Calculated properties

| Crystal | Space group | Method | Remark | Result |
|---|---|---|---|---|
| Ag2HgSiSe4 | I-42m | r2SCANh | - | net moment 0.00 μB/formula unit |
| monoclinic CoCu8Ni | P2/m | PBEsol+SOC | another spin order may be lower | net magnetic moment 1.85 μB/formula unit |
| rhombohedral AcBa2O6Sb | R-3 | HSE06 | - | net moment 0.00 μB/formula unit |
| monoclinic NOF3 (trifluoroamine oxide) | P2_1/c | r2SCAN+rVV10 | - | total magnetic moment per formula unit 0.00 μB |
| cubic Fe3Ir | Fm-3m | OFR2 | - | magnetic moment 9.17 μB per formula unit |
| monoclinic GdNbSc22Se24Te12 | Pm | r2SCAN+rVV10 | - | net magnetic moment 0.00 μB/formula unit |
| cubic Cs2F6PbZn | Fm-3m | GGA-PBE | - | net magnetic moment 0.00 μB/formula unit |
| orthorhombic NaP2Rh2 | Amm2 | r²SCAN | - | magnetic moment per formula unit 0.00 μB |
| rhombohedral Cr2MnTe6V | R3 | r2SCAN+rVV10 | - | magnetic moment 12.07 μB/formula unit |
| monoclinic NbO4Ru | P2_1/c | rSCAN | other calculations of this phase find no net moment | total magnetic moment per formula unit 1.00 μB |
| monoclinic Li2O3V | Cc | r2SCANh | - | total spin moment 1.00 μB/formula unit |
| TbTa2Os2 | I4/mmm | GGA-PBEsol | 4f moments left out | total spin moment 0.00 μB per formula unit |